Calculated properties

1. Li4SrBi2 [P63/mmc]: r2SCANh magnetic moment 0.00 μB/formula unit
2. SrCu10MnSb4S13 [Fmm2]: HSE06 magnetic moment 5.00 μB/formula unit